Computed values

formula & space group & functional & result \\
\hline
MgCdSnSeS$_2$ & Cm, monoclinic & r2SCAN & volume of the unit cell (Z = 4) 524.8 Å³ \\
cubic CaMoO$_3$ & - & vdW-DF & volume of the unit cell 63.82 Å³; number of formula units Z 1 \\